Compound; Symmetry; System; Method; Remark; Result
rubidium potassium thallium bromide RbK₃Tl₄Br₈; R3̄m; -; r²SCAN+rVV10; -; "zz component of the Rb electric-field-gradient tensor in its principal axis system 0.081 ×10²¹ V/m²; (Vxx − Vyy)/Vzz at the Rb site 0.00; magnitude of CQ(Rb) 0.262 MHz; highest Rb NQR frequency 0.131 MHz; zz component of the K electric-field-gradient tensor in its principal axis system -0.147 ×10²¹ V/m²; (Vxx − Vyy)/Vzz at the K site 0.87"
L12 Rh₃Sc(100) surface; -; outermost layer ScRh, subsurface 2 Rh and, on the other side, outermost layer 2 Rh, subsurface ScRh; r2SCAN; -; "average surface energy of the two slab faces 2.37 J/m²; mean tensile surface stress averaged over in-plane directions 2.6 N/m"
La-Au-Al compound La₃Au₂Al₇; R3̄m; -; r2SCAN; -; bulk elastic modulus 85 GPa
monoclinic MnSb₂S₄; -; -; r²SCAN+rVV10; -; absolute local spin moment on Mn including SOC 4.28 μB
ZrSrTeO₆; P3̄1c; -; r2SCAN; -; "root mean square atomic displacement (O, ∥ c, 298 K) 0.099 Å; root-mean-square displacement of oxygen perpendicular to the c axis at 298 K 0.092 Å"
Ga₂SbB₂P₅; Cm; -; PBEsol; doubtful: the gap is so narrow that the bands may be crossed or inverted; computed Eg (direct) 0.285 eV
Tl5Nb2S4Br9; Immm; -; r²SCAN+rVV10; -; "zz component of the Nb electric-field-gradient tensor in its principal axis system 10.7 ×10²¹ V/m²; (Vxx − Vyy)/Vzz at the Nb site 0.24; magnitude of CQ(Nb) 83.2 MHz; highest Nb NQR frequency 13.8 MHz; zz component of the S electric-field-gradient tensor in its principal axis system 18.3 ×10²¹ V/m²; (Vxx − Vyy)/Vzz at the S site 0.21"
UOBr₃ (uranium oxytribromide); C2/m; -; r²SCAN+rVV10 shifted to the HSE06 gap; -; "computed E_onset − Eg 0.37 eV; direct absorption onset at α = 10 μm⁻¹ 3.60 eV; α_direct at λ = 589 nm 0.00 per μm; ideal solar cell efficiency η (thickness L = 0.5 μm, direct absorption) 5.0 %"
Bi (bismuth); I4/mmm; -; r²SCAN+rVV10; -; "unscreened Drude plasma energy 9.01 eV; minimum unscreened plasma energy over polarizations 5.04 eV; lowest plasmon energy ħω_pl 5.51 eV; LSPR quality factor −ε′/ε″ (λ = 633 nm) 1.8; αs (opaque sample) 19 %"
neodymium rhodium silicide Nd₃Rh₃Si; C2/m; -; linear response in PBEsol; -; electron-phonon coupling parameter λel-ph 0.48
ordered CdTe₀.₈S₀.₂; R3m; -; phonons at Γ and the response to a field (r²SCAN); -; "static dielectric constant used in AMSET 11.0; ħω_po 22 meV"
Sr-Mg-Pt-Zn compound SrMgPt₂Zn; I4̄m2; -; r2SCAN; -; (ρλ)_max (worst transport axis) 19.5 ×10⁻¹⁶ Ω m²
Ni-Cu-Zn compound NiCu₃Zn₂; C2/m; -; r2SCAN; -; "absorptive part of the interband relative permittivity at 3 eV 8.1; absorptive part of the interband relative permittivity at 5 eV 7.4"
gallium telluride Ga₇Te₁₀; R32; holes; HSE06; -; "largest ratio of power factor to scattering time at room temperature 6.6 ×10¹⁰ W/(m K² s); largest ratio of power factor to scattering time at 600 K 6.2 ×10¹⁰ W/(m K² s); largest ratio of power factor to scattering time at 900 K 6.3 ×10¹⁰ W/(m K² s)"
calcium zinc germanide Ca₃Zn₂Ge₂; C2/m; -; r2SCAN; -; (ρλ)_max (worst transport axis) 71.0 ×10⁻¹⁶ Ω m²
GaVO4; C2/m; N on O's site, site 4i at 0.14 0 1.0; r²SCAN with HSE06 band edges; -; emission linewidth at room temperature for electron capture by the 0 charge state 0.70 eV
Rb2Sb2STeSe2; P1; -; r2SCAN; -; mean atomic volume 38 Å^3/atom
Zr-Au compound Zr₂Au; C2/m; -; r2SCAN; -; "R at λ = 450 nm 53 %; R at λ = 550 nm 54 %; R at λ = 633 nm 57 %; R at λ = 650 nm 58 %"
Al₂CuAsSe₂; I4̄m2; -; mBJ; -; orientationally averaged effective hole mass (harmonic average) 0.631 m_e
Ti-Fe-Ir-Rh compound Ti₄Fe₂IrRh; P4/mmm; 1/1 superlattice; PBEsol+SOC; -; net spin moment 0.2 Bohr magnetons per atom
lanthanum rhodium iridium germanide LaRhIrGe₂; P4/nmm; -; r2SCAN; -; N(EF) including spin-orbit coupling 0.55 per eV per atom
La₂CF₂; P3̄m1; -; r2SCAN; without LO-TO splitting; maximum zone-center phonon frequency (no LO-TO splitting) 470 1/cm
barium copper germanide BaCuGe; P6₃/mmc; -; PET-MAD-S 1.6 (machine-learned potential); -; formation energy from the elements -0.4 eV per atom
Fm-3m LaSe(100) on P63/mmc Ti2AlC(0001); -; -; r²SCAN+rVV10; -; "interface separation energy 1.98 J/m²; minimum atom–atom distance between film and substrate 2.65 Å; work function of LaSe minus that of Ti₂AlC -2.52 eV"
C₁₆H₁₂I₂; R3̄m; -; r²SCAN+rVV10 shifted to the HSE06 gap; -; "ordinary refractive index at 589 nm 1.76; real part of the refractive index for E ∥ c at 589 nm 2.06"
lanthanum palladium zinc silicide La₂PdZn₄Si₃; P4̄m2; -; r2SCAN; -; "magnitude of CQ(Pd) 59.8 MHz; highest Pd NQR frequency 17.9 MHz"
pyrite iron disulfide; Pa3̄; -; r2SCAN; -; energy separation ΔE to the next valence band 0.00 eV
Zr-Ta-Nb compound ZrTa₃Nb₄; P4/mmm; -; r2SCAN; -; "bare plasma frequency ωpl 7.20 eV; Fermi velocity vF (rms) 4.92 ×10⁵ m/s; λ × ρ0 4.99 ×10⁻¹⁶ Ω m²; lowest free-carrier plasma energy 7.05 eV; largest intraband plasma frequency 7.28 eV; ρλ product along the best axis 4.92 ×10⁻¹⁶ Ω m²"
strontium neptunium sulfide Sr₂NpS₄; Pbam; -; r²SCAN+rVV10; -; "cohesive energy 5.22 eV per atom; mass density 4.85 g/cm³; spin-orbit-corrected formation energy per atom -2.226 eV per atom"
hafnium cobalt germanide HfCoGe₂; P4/nmm; biaxially strained by +4.5% in the (110) plane; HSE06; -; frequency of the lowest Γ-point optical mode (negative values denote imaginary frequencies) 76.92 1/cm
Lu2PdZnO6; R-3; -; r2SCAN; -; effective mass of electrons 2.24 m_e
C12H14N4O2; P21/c; at 3 GPa; r²SCANh; -; computed Eg (direct) 4.077 eV